We ran r2SCAN+U shifted to the HSE06 gap on nickel ultraphosphate (P1̄, no. 2) and found that its long-wavelength refractive index is 1.61, its electronic contribution to the dielectric constant is 2.59, its n at 589 nm is 1.62, its birefringence in the long-wavelength limit is 0.020, its optical birefringence at 589 nm is 0.021 and its ν_d is 73.
When magnesium hydroxyphosphate (Pnma, no. 62) is calculated with r2SCAN shifted to the HSE06 gap, the long-wavelength refractive index is 1.57, the electronic contribution to the dielectric constant is 2.46, the n at 589 nm is 1.58, the birefringence in the long-wavelength limit is 0.015, the optical birefringence at 589 nm is 0.015 and the ν_d is 85. When Mg2(PO4)(OH) (holtedahlite, P31m) is measured, the refractive index is 1.599 (at 589 nm).
We ran r2SCAN shifted to the HSE06 gap on Gd₂Si₄CN₆ (P2₁/c, no. 14) and found that its long-wavelength refractive index is 2.25, its electronic contribution to the dielectric constant is 5.06, its n at 589 nm is 2.31, its birefringence in the long-wavelength limit is 0.028, its optical birefringence at 589 nm is 0.031 and its ν_d is 30.
We ran r2SCAN shifted to the HSE06 gap on silver fluorosulfate (P2₁, no. 4) and found that its long-wavelength refractive index is 1.63, its electronic contribution to the dielectric constant is 2.66, its n at 589 nm is 1.65, its birefringence in the long-wavelength limit is 0.047, its optical birefringence at 589 nm is 0.049 and its ν_d is 64.
We ran r2SCAN+rVV10 shifted to the HSE06 gap on ZnInGaTeSe3 (P1) and found that its long-wavelength refractive index is 2.68, its electronic contribution to the dielectric constant is 7.19, its n at 589 nm is 3.02, its birefringence in the long-wavelength limit is 0.032, its optical birefringence at 589 nm is 0.109 and its direct absorption edge (α = 1 μm⁻¹) is 2.14 eV.
When LiTlPtF6 (P-31c) is calculated with r2SCAN shifted to the HSE06 gap, the long-wavelength refractive index is 1.68, the electronic contribution to the dielectric constant is 2.81, the n at 589 nm is 1.71, the birefringence in the long-wavelength limit is 0.013, the optical birefringence at 589 nm is 0.018 and the ν_d is 28.
When RaV₂(P₂O₇)₂ (P1̄, no. 2) is calculated with r2SCAN+U shifted to the HSE06 gap, the long-wavelength refractive index is 1.66, the electronic contribution to the dielectric constant is 2.74, the n at 589 nm is 1.67, the birefringence in the long-wavelength limit is 0.039, the optical birefringence at 589 nm is 0.046 and the ν_d is 43.
When C₅H₃ClCuN₂O₂ (Pbcm, no. 57) is calculated with r2SCAN+rVV10 shifted to the HSE06 gap, the long-wavelength refractive index is 1.82, the electronic contribution to the dielectric constant is 3.31, the n at 589 nm is 1.88, the birefringence in the long-wavelength limit is 0.309, the optical birefringence at 589 nm is 0.335 and the ν_d is 16.